DFT results

r2SCAN+D4 gives Ge3Se2Te (R3m, No. 160) a total spin moment of 0.00 μB/formula unit.
PBEsol gives CoCu (P-6m2, No. 187) a magnetic moment of 1.58 μB per formula unit.